Formula, Space group, Case, Theory, Cleavage energy E_cl [J m⁻²]
hexagonal Pb1 Te2 Zn1, "P6₃mc, no. 186", "atomically thin sheet, 2 monolayers", PBE+D3(BJ), 0.34